DFT results

Crystal & Space group & Theory & Total spin moment [μB/formula unit] \\
\hline
CoBe4 & I4/m & OFR2 & 0.00 \\
SiCH6 & R3 & r2SCAN+D4 & 0.00 \\
tetragonal Hg$_{2}$GeSe$_{4}$ & I$\bar{4}$ & HSE06+D3 & 0.00 \\
rhombohedral Fe$_{8}$NbZr$_{2}$Sc & R3m & r2SCAN+rVV10 & 14.22 \\